DFT results

VS (space group P2/c) was studied in r2SCAN+rVV10, where its unit cell volume equals 249.6 Å³, its number of atoms in the cell equals 16 and its volume per atom equals 15.60 Å³.

Within HSE06 hybrid DFT, InGeTe (space group R-3m) is found to have a unit cell volume (hexagonal axes, Z = 6) of 593.8 Å³.

Within r2SCAN meta-GGA, Pb2HfTiO6 (space group P4mm) is found to have a unit cell volume of 134.5 Å³ and a number of atoms in the cell of 10.

Within r2SCAN meta-GGA, NbS4 (space group P4/mcc) is found to have a unit cell volume of 188.8 Å³ and a number of atoms in the cell of 10.

Within r2SCAN+D3(BJ)-ATM, Au2CuSn (space group R3m) is found to have a unit cell volume (hexagonal axes) of 224.6 Å³ and a number of atoms in the cell of 12.

Within r2SCAN meta-GGA, Co2NbIn (space group Fm-3m) is found to have a unit cell volume of 231.5 Å³ and a number of formula units Z of 4.

CoNi2MgC (space group P4/mmm) was studied in SevenNet-0 (machine-learned potential), where its unit cell volume equals 55.13 Å³ and its number of formula units Z equals 1.

Sr3TiSnO7 (space group I4mm) was studied in r2SCAN meta-GGA, where its unit cell volume (24 atoms) equals 326.0 Å³.